Calculated properties

At the HSE level, Al on Y's site next to Si on Y's site in cubic Y2O3 [Ia-3] (remark: some electrons of Al_Y–Si_Y(-2) may be the host's own) shows a transition level above valence band (-1/-2) of 5.41 eV and a transition level below conduction band (-1/-2) of 0.24 eV.